{"compound": "CaCl2-type PtO2", "system": "p-type carriers", "method": "r2SCAN+SOC", "remark": "The undoped crystal's own electrons and holes change the coefficient by 10 μV/K or more up to 10¹⁸ per cm³ at 600 K and up to 10²⁰ at 900 K, and the second set's often at heavier doping and lower temperature too. Those values, of which some even have their sign reversed, hang on the gap, and on giving electrons and holes the same relaxation time. r2SCAN usually makes a gap too narrow. HSE06 gives these bands a gap of 2.04 eV", "Seebeck coefficient at 900 K (doping 1e+18 per cm³) [μV/K]": -75, "Seebeck coefficient at 900 K (doping 1e+19 per cm³) [μV/K]": 168, "Seebeck coefficient at 900 K (doping 1e+20 per cm³) [μV/K]": 443, "Seebeck coefficient at 900 K (doping 1e+21 per cm³) [μV/K]": 265}
{"compound": "Na2Al2SiS6", "space_group": "Cc", "method": "r2SCAN", "hole mass (at 9° from c) [m_e]": 1.9, "hole mass (along b) [m_e]": 9.7, "hole mass (at 9° from the normal to the bc plane) [m_e]": 12}
{"compound": "Zr2MnPt", "space_group": "P4/mmm", "method": "r2SCAN", "absorption of a small sphere in water (400 to 700 nm) [μm²/μm³]": 20, "absorption of a small sphere in water (700 to 1350 nm) [μm²/μm³]": 4.4}
{"compound": "BaZnP2O7 (010) surface", "space_group": "P-1", "system": "top layer O, then O and O", "method": "r2SCAN", "tensile surface stress averaged over directions [N/m]": 0.9}
{"compound": "Sr6AsP2At3", "space_group": "C2/m", "method": "SCAN", "remark": "doubtful", "mean electron effective mass [electron masses]": 0.45}
{"compound": "Cu2MoTe5", "space_group": "P1", "method": "r2SCAN+rVV10", "net magnetic moment [μB per atom]": 0.00}
{"compound": "CdS", "space_group": "R3m", "system": "(0001) in-plane biaxial strain of +0.75%", "method": "HSE06", "lowest optical phonon at the zone centre (negative if imaginary) [cm⁻¹]": 31.86}
{"compound": "Y2PtAg", "space_group": "P4/mmm", "method": "PET-OMat-S (machine-learned potential)", "shear modulus (Hill average) [GPa]": 30.63, "Young's modulus (Hill average) [GPa]": 81.58, "elastic constant C11 [GPa]": 113.0, "elastic constant C12 [GPa]": 68.49, "elastic constant C13 [GPa]": 60.14, "elastic constant C33 [GPa]": 122.8}
{"compound": "Ba2Rh3IrGe4", "space_group": "P-4m2", "method": "r2SCAN", "states at the Fermi level per eV per atom of its element (Ba 5d)": 0.16, "states at the Fermi level per eV per atom of its element (Rh 4d)": 0.20, "states at the Fermi level per eV per atom of its element (Ir 5d)": 0.19, "states at the Fermi level per eV per atom of its element (Ge 4s)": 0.034, "states at the Fermi level per eV per atom of its element (Ge 4p)": 0.19}
{"compound": "AgSe2", "space_group": "Pnnm", "method": "r2SCAN", "resistivity at 300 K [μΩ cm]": 35.0}
{"compound": "Co2Ni5", "space_group": "C2/c", "method": "r2SCAN", "elastic constant (C44) [GPa]": 79.3, "elastic constant (C55) [GPa]": 134, "elastic constant (C66) [GPa]": 81.5, "elastic constant (C15) [GPa]": 9.1, "elastic constant (C25) [GPa]": -11.4, "elastic constant (C35) [GPa]": -1.7}
{"compound": "Zr5Sb4", "space_group": "P63/mcm", "method": "r2SCAN", "mean Bader charge (Zr) [e]": 1.14, "mean Bader charge (Sb) [e]": -1.43}
{"compound": "BaB2Se6", "space_group": "Cmce", "system": "point defect Sb_{Se}, Wyckoff site 16g, x = 0.21, y = 0.19, z = 0.59", "method": "r2SCAN with HSE06 band edges", "emission width at 300 K (electron capture at charge 0) [eV]": 0.39}
{"compound": "In8As7P", "space_group": "F-43m", "method": "r2SCAN+SOC", "remark": "The undoped crystal's own electrons and holes change the coefficient by 10 μV/K or more up to 10¹⁸ per cm³ at 300 K, up to 10¹⁹ at 600 K and up to 10¹⁹ at 900 K, and the second set's often at heavier doping and lower temperature too. Those values, of which some even have their sign reversed, hang on the gap, and on giving electrons and holes the same relaxation time. r2SCAN usually makes a gap too narrow. HSE06 gives these bands a gap of 0.47 eV", "undoped Seebeck coefficient (300 K) [μV/K]": -213, "undoped Seebeck coefficient (600 K) [μV/K]": -122, "undoped Seebeck coefficient (900 K) [μV/K]": -94}
{"compound": "AgCuCdSnSe4", "space_group": "I-4", "method": "r2SCAN+rVV10", "vibrational free energy (50 K) [meV/atom]": 22, "vibrational free energy (100 K) [meV/atom]": 15, "vibrational free energy (200 K) [meV/atom]": -12, "vibrational free energy (298 K) [meV/atom]": -51, "vibrational free energy (600 K) [meV/atom]": -213, "vibrational free energy (1000 K) [meV/atom]": -489}
{"compound": "Sr2CdBi2", "space_group": "Cmc21", "system": "in the Sr2CdSb2 lattice", "method": "HSE06", "lowest optical phonon at the zone centre (negative if imaginary) [cm⁻¹]": 41.48}
{"compound": "Sr4Rh2Au2CN", "space_group": "I4/mmm", "method": "OFR2", "calculated band gap [eV]": 0.00}
{"compound": "Sc2RhIrAl4", "space_group": "Amm2", "method": "r2SCAN", "interband ε2 (0.5 eV)": 50, "interband ε2 (0.75 eV)": 42, "interband ε2 (1 eV)": 31, "interband ε2 (1.25 eV)": 28, "interband ε2 (1.5 eV)": 24, "interband ε2 (2 eV)": 15}
{"compound": "LaMgRh", "space_group": "Pnma", "method": "r2SCAN", "plasma frequency [eV]": 2.48, "rms Fermi velocity [×10⁵ m/s]": 3.17, "resistivity times mean free path [×10⁻¹⁶ Ω m²]": 27.9, "lowest plasma frequency [eV]": 1.92, "highest plasma frequency [eV]": 2.95, "resistivity times mean free path along best axis [×10⁻¹⁶ Ω m²]": 19.4}
{"compound": "YPt2GeSi", "space_group": "P4/nmm", "method": "r2SCAN", "field gradient's asymmetry (Si)": 0.00}
{"compound": "Ba3Pt2", "space_group": "R-3c", "method": "r2SCAN", "volume [Å³ per atom]": 38.9}
{"compound": "USiS (100) surface", "space_group": "P4/nmm", "system": "slab thickness = 5.6 Å", "method": "PBEsol", "density of states within about 0.2 eV of the Fermi level [states/eV per atom]": 2.074, "spin polarisation near the Fermi level [%]": 60.11, "largest spin moment on one atom [μB]": 1.673}
{"compound": "ZnInGa5", "space_group": "P4/mmm", "method": "r2SCAN", "states at the Fermi level per eV per atom of its element (Zn 3d)": 0.014, "states at the Fermi level per eV per atom of its element (In 5s)": 0.11, "states at the Fermi level per eV per atom of its element (In 5p)": 0.20, "states at the Fermi level per eV per atom of its element (Ga 4s)": 0.10, "states at the Fermi level per eV per atom of its element (Ga 4p)": 0.31}
{"compound": "Hf2TiSe4Te2", "space_group": "C2/m", "method": "r2SCAN+D3(BJ)", "mean spacing of the layers [Å]": 6.457}